BaHgSe2 (Pca2_1) / r2SCANh / total spin moment 0.00 μB/formula unit
Ca32Ti7NbN32 (P1) / r2SCANh (remark: the magnetic order is undecided) / total spin moment 1.00 μB per formula unit
Ta2MnPd9 (P4/mmm) / HSE (remark: other calculations of this phase find no net moment) / magnetic moment per formula unit 5.17 μB
IrNi6Ag (P4/mmm) / r²SCAN (remark: doubtful; another spin order may be lower) / total spin moment 5.52 μB/formula unit
Ag2HgO2 (P4_32_12) / HSEsol / net magnetic moment per formula unit 0.00 μB
BaSrCrWO6 (F-43m) / r²SCAN / total spin moment 2.0 μB per formula unit
NiVS4 (P-6m2) / GGA-PBEsol / magnetic moment 0.27 μB/formula unit
Co6Zn2CN (P4/mmm) / r²SCAN (remark: the magnetic order is undecided) / magnetic moment per formula unit 6.45 μB
orthorhombic potassium metaniobate / r²SCAN / net moment per formula unit 0.00 μB
Re8CuAl5 (P4/nmm) / r²SCAN / net moment 0.00 μB/formula unit
HfWTi2O8 (Cmm2) / PBEsol+U (remark: another spin order may be lower) / net moment 1.95 μB per formula unit
NaLi2Pt2Zn3 (R3m) / r²SCAN / total magnetic moment 0.00 μB/formula unit
AgAlSnSe4 (I-4) / HSEsol / magnetic moment 0.00 μB/formula unit
Ti3Rh3SiP2 (P-62m) / r2SCAN+rVV10 / magnetic moment per formula unit 0.00 μB
ScBr3 (scandium(III) bromide) (C2/c) / r2SCAN+rVV10 / net magnetic moment 0.00 μB per formula unit
Rh2CoRu5Ni4 (Cm) / HSE (remark: another spin order may be lower) / net magnetic moment per formula unit 11.01 μB
Ba3Nb2Tc2O12 (Pn-3m) / HSE / net moment 0.00 μB per formula unit
Bi2Ni9Se2S6 (Pmmm) / r²SCAN / net magnetic moment per formula unit 0.00 μB
Cs2MnF6 (caesium hexafluoromanganate(IV)) (Fm-3m) / r2SCAN+U / magnetic moment 3.00 μB per formula unit
LuMn2Sn2 (I4/mmm) / r²SCAN (remark: not the ground state) / magnetic moment per formula unit 7.80 μB
Rb3MoBr6 (P6322) / r2SCAN+rVV10 / magnetic moment 0.00 μB/formula unit
ReO2 (rhenium(IV) oxide) (P4_2/mnm) / r²SCAN / total spin moment 0.00 μB/formula unit
MnP2SnS6 (C2) / r2SCAN+rVV10 (remark: another spin order may be lower) / magnetic moment 5.0 μB/formula unit
Ti3NbGaGe7 (Imm2) / r²SCAN / total magnetic moment 0.00 μB per formula unit